Simulation summary

Task: estimate the r2SCAN+rVV10 with HSE06 band edges result for interstitial H in defect chalcopyrite CdAl2Te4 (I-4) (in the growth that favours it most).
Answer: defect formation energy at mid-gap 1.73 eV

Q: What does r2SCAN with HSE06 band edges give for nitrogen replacing phosphorus (NP) in marcasite ruthenium diphosphide (optimal growth conditions for forming the defect) (remark: further charges may be stable)?
A: The defect formation energy at mid-gap is 2.66 eV.

Q: What does r2SCAN+rVV10 with HSE06 band edges give for oxygen replacing arsenic (OAs) in Cd2Sn2AsP3 (No. 5) (optimal growth conditions for forming the defect) (remark: further charges may be stable)?
A: The defect formation energy at mid-gap is 1.78 eV.

Q: What does r2SCAN with HSE06 band edges give for Co on Zn's site in AgZnPS4 (Pna21) (in the growth that favours it most) (remark: further charges may be stable)?
A: The defect formation energy at mid-gap is 0.08 eV.

Task: estimate the r2SCAN with HSE06 band edges result for aluminum replacing magnesium (AlMg) in MgZnS2 (No. 26) (optimal growth conditions for forming the defect).
Answer: defect formation energy at mid-gap -0.49 eV

Q: What does r2SCAN with HSE06 band edges give for a hydrogen interstitial defect (H_{i}) in magnesium diselenite (MgSe2O5) (No. 60) (optimal growth conditions for forming the defect)?
A: The defect formation energy at mid-gap is 1.31 eV.

Task: estimate the r2SCAN+rVV10 with HSE06 band edges result for antisite gallium on the tellurium sublattice (GaTe) in silver gallium telluride (AgGaTe2) (No. 122) (optimal growth conditions for forming the defect) (remark: further charges may be stable).
Answer: defect formation energy at mid-gap 2.06 eV

Task: estimate the r2SCAN with HSE06 band edges result for Sr on Ag's site in CaAgP (P-62m) (in the growth that favours it most).
Answer: defect formation energy at mid-gap 1.92 eV

Task: estimate the r2SCAN with HSE06 band edges result for the oxygen vacancy (VO) in perovskite yttrium scandate (Wyckoff position 8d at (0.19, 0.57, 0.69), chemical potential limit that minimizes the defect formation energy) (remark: further charges may be stable).
Answer: defect formation energy at mid-gap -0.41 eV

Q: What does r2SCAN with HSE06 band edges give for antisite fluorine on the sulfur sublattice (FS) in PbFCl-type yttrium sulfide fluoride (optimal growth conditions for forming the defect)?
A: The defect formation energy at mid-gap is -0.49 eV.

Q: What does r2SCAN with HSE06 band edges give for the oxygen vacancy (VO) in La6WO12 (No. 148) (Wyckoff site 18f, x = 0.04, y = 0.81, z = 0.4, optimal growth conditions for forming this defect) (remark: further charges may be stable)?
A: The defect formation energy at mid-gap is -0.45 eV.

Task: estimate the r2SCAN with HSE06 band edges result for sulfur replacing phosphorus (SP) in beta-zinc diphosphide (Wyck. 4e, frac. coords 0.38 0.57 0.72, defect's lowest-energy growth limit).
Answer: defect formation energy at mid-gap 1.68 eV

Q: What does r2SCAN+rVV10 with HSE06 band edges give for interstitial Hg in MgHg2S3 (Cmc21) (in the growth that favours it most) (remark: further charges may be stable)?
A: The defect formation energy at mid-gap is 0.38 eV.

Task: estimate the r2SCAN+rVV10 with HSE06 band edges result for Zn on Cu's site in Cu2MgSnTe4 (I-4) (site 2a at 0 0 0, in the growth that favours it most).
Answer: defect formation energy at mid-gap 0.30 eV

Q: What does r2SCAN+rVV10 with HSE06 band edges give for Na on Pb's site in Na2PbI4 (Cmmm) (in the growth that favours it most) (remark: further charges may be stable)?
A: The defect formation energy at mid-gap is 0.44 eV.

Task: estimate the r2SCAN with HSE06 band edges result for Er on Ba's site in Ba4Hf3O10 (I4/mmm) (site 4e at 0 0 0.3, in the growth that favours it most).
Answer: defect formation energy at mid-gap 0.39 eV

Task: estimate the r2SCAN with HSE06 band edges result for As on Ga's site in Ga27As26N (P1) (site 1a at 0.26 0.52 0.93, in the growth that favours it most) (remark: further charges may be stable).
Answer: defect formation energy at mid-gap 2.64 eV

Q: What does r2SCAN with HSE06 band edges give for lanthanum replacing strontium (LaSr) in Sr2Al6O11 (No. 58) (4g site at (0.38, 0.64, 0), under growth conditions most favorable to the defect) (remark: further charges may be stable)?
A: The defect formation energy at mid-gap is -0.90 eV.

Task: estimate the r2SCAN with HSE06 band edges result for sulfur replacing oxygen (SO) in tetragonal terbium orthophosphate (optimal growth conditions for forming the defect) (remark: further charges may be stable).
Answer: defect formation energy at mid-gap 1.89 eV

Task: estimate the r2SCAN with HSE06 band edges result for the sulfur vacancy (VS) in Cu4CdZnSn2S8 (No. 111) (4n site at (0.26, 0.26, 0.14), growth conditions most favorable to the defect) (remark: further charges may be stable).
Answer: defect formation energy at mid-gap 0.84 eV

Q: What does r2SCAN with HSE06 band edges give for antisite phosphorus on the aluminum sublattice (PAl) in Al2AsP (No. 115) (optimal growth conditions for forming the defect)?
A: The defect formation energy at mid-gap is 1.85 eV.

Q: What does r2SCAN with HSE06 band edges give for lithium replacing zinc (LiZn) in ZnP2S6 (No. 15) (optimal growth conditions for forming the defect) (remark: further charges may be stable)?
A: The defect formation energy at mid-gap is -0.04 eV.

Q: What does r2SCAN with HSE06 band edges give for Tb on In's site in CuInHfS4 (Imma) (in the growth that favours it most)?
A: The defect formation energy at mid-gap is 0.07 eV.

Task: estimate the r2SCAN+rVV10 with HSE06 band edges result for fluorine replacing tellurium (FTe) in CdZnTe2 (No. 115) (optimal growth conditions for forming the defect).
Answer: defect formation energy at mid-gap 1.57 eV